Computed values

Crystal, Symmetry, Method, Mean distance d_avg of the 8 nearest atoms from the Au site [Å]
AuAsSe, P21/m, r2SCAN meta-GGA, 2.952